Computed values

Compound; Space group; Case; Theory; Remark; Result; measured
Ta3Ni2Si; Fd-3m; neutral Ta vacancy, Ta-rich; r2SCAN meta-GGA; -; "unrelaxed defect formation energy 2.74 eV; change in net magnetic moment 0.0 Bohr magnetons"; -
Pd₂Rh₂Ru; P-3m1, trigonal; -; r2SCAN meta-GGA; -; compression modulus 242 GPa; -
Au₂RhMg₃Y₃; P-62m, hexagonal; -; r2SCAN meta-GGA; -; DOS at the Fermi level (SOC included) 0.86 per eV per atom; -
ZrY₂MgN₄; I-42m, tetragonal; -; DFT (PBEsol); -; compression modulus 119 GPa; -
Ca6SeTe3S2; C2; -; PET-OMAD-S (machine-learned potential); -; "Hill shear modulus 30.48 GPa; isotropic Young's modulus in the Voigt–Reuss–Hill (VRH) scheme 74.70 GPa; highest zone-center phonon frequency of the computed cell 248.5 cm-1; E_mix (ref. Ca₆SeTe₅ and Ca₆SeS₅, both C2/m) 38.30 meV/atom; ν_VRH 0.226; polycrystalline P-wave velocity 4.691 km s⁻¹"; -
a-Al₂₅Hf₁₂.₅O₆₂.₅; -; Al-site Mo (Mo_{Al}), arithmetic mean over sites; HSE06 hybrid DFT; "this method failed its lab check; a learned potential made the glass"; "U_eff (q = +2) 0.95 eV; U_eff (q = +1) 0.86 eV; U_eff (q = 0) 0.94 eV"; -
GaPd₂Dy₂; C2/c, monoclinic; -; r2SCAN meta-GGA; -; ΔEf -0.93 eV/atom; -
LaAgO3; Pbcm; -; r2SCAN meta-GGA; -; "n-type DOS effective mass 7.9 m_e; effective density of states in the conduction band at room temperature 5.6e+20 cm^-3; energy difference between the first and second conduction bands 0.00 eV; effective mass of holes 2.3 m_e; m*_DOS,h 4.6 m_e; NV (300 K) 2.4e+20 cm^-3"; -
GaAs; P4₂/mnm, tetragonal; -; HSE06 hybrid DFT; -; ΔEf -0.37 eV/atom; GaAs (F-43m): formation enthalpy = -71 kJ/mol (298 K)
Ca2Cu(PO4)2; C2/m; -; r2SCAN+U+rVV10; -; magnetization M 0.00 μB per atom; -
MoAgFr₂Cl₆; Fm-3m, cubic; -; r2SCAN+SOC; -; "orbital moment μL of Mo for spins parallel to the c axis -0.061 Bohr magnetons; orbital moment μL of Mo for spins parallel to the a axis -0.061 Bohr magnetons"; -
Cu₃AsO₄; P-43m, cubic; -; r2SCAN meta-GGA; -; "real part ε1 of the complex permittivity for 633 nm light 3.7; absorptive part ε2 of the complex permittivity for 633 nm light 2.9"; -
PtPdCoV; I-4m2, tetragonal; -; r2SCAN meta-GGA; -; "V 3d PDOS at EF (states/eV/V atom) 0.90; Co 3d PDOS at EF (states/eV/Co atom) 0.45; Pd 4d PDOS at EF (states/eV/Pd atom) 0.24; Pt 5d PDOS at EF (states/eV/Pt atom) 0.18"; -
SrGe2; P-3m1; -; HSE06 hybrid DFT; -; ΔEf -0.51 eV/atom; -
a-Y₄₀O₆₀; -; Y-site Mo (Mo_{Y}); HSE06 hybrid DFT; "this method missed its lab check; a learned potential made the glass; often inside a band"; spread (1σ) across sites of the vertical defect level above Ev for charge 0 to -1 0.07 eV; -
Sn₃Au₄CaSr₂; P-4m2, tetragonal; -; r2SCAN meta-GGA; -; "ωp 3.96 eV; rms band velocity at the Fermi level 5.90 ×10⁵ m/s; ρ·λ 19.5 ×10⁻¹⁶ Ω m²; smallest intraband plasma frequency 3.89 eV; highest plasma frequency ωp in any direction 4.08 eV; product of bulk resistivity and mean free path (ρ0λ) along the optimal axis 19.2 ×10⁻¹⁶ Ω m²"; -
BaB₂S₄; Cc, monoclinic; holes in the valence band; HSE06+SOC; -; "maximum S²σ/τ at room temperature 15 ×10¹⁰ W/(m K² s); maximum S²σ/τ at 600 K 22 ×10¹⁰ W/(m K² s); maximum S²σ/τ at 900 K 22 ×10¹⁰ W/(m K² s)"; -
In₂MnLiBr₅; Cmc2₁, orthorhombic; -; r2SCAN+U+rVV10; -; "n-type DOS effective mass 1.3 m_e; effective density of states in the conduction band at room temperature 3.6e+19 cm^-3; energy offset of the next same-spin conduction band 0.50 eV; effective mass of holes 0.94 m_e; m*_DOS,h 1.3 m_e; NV (300 K) 3.5e+19 cm^-3"; -
Na₂HfO₆H₆(01-12) surface; R-3, rhombohedral; H-terminated, with O and Na beneath; r2SCAN+rVV10; -; outward relaxation of surface H atoms relative to the slab center 0.11 Å; -
Ag2MoTe4; I-42m; -; rev-vdW-DF2; -; ΔEf 0.04 eV/atom; -
Cr₄Bi₃YO₁₂; Pm, monoclinic; -; r2SCAN+U; -; ΔEf -2.19 eV/atom; -
Zn₄PtSc; Pmma, orthorhombic; -; r2SCAN meta-GGA; -; "ωp 4.72 eV; rms band velocity at the Fermi level 6.01 ×10⁵ m/s; ρ·λ 14.1 ×10⁻¹⁶ Ω m²; smallest intraband plasma frequency 4.20 eV; highest plasma frequency ωp in any direction 5.13 eV; product of bulk resistivity and mean free path (ρ0λ) along the optimal axis 11.7 ×10⁻¹⁶ Ω m²"; -
CuKF₅; Immm, orthorhombic; -; r2SCAN meta-GGA; -; largest sphere-integrated spin magnetic moment 0.37 Bohr magnetons; -
InPd₄Fe; C2/m, monoclinic; -; r2SCAN meta-GGA; -; "elastic stiffness C11 251 GPa; elastic stiffness C12 144 GPa; elastic stiffness C13 94.9 GPa; elastic stiffness C22 214 GPa; elastic stiffness C23 134 GPa; elastic stiffness C33 258 GPa"; -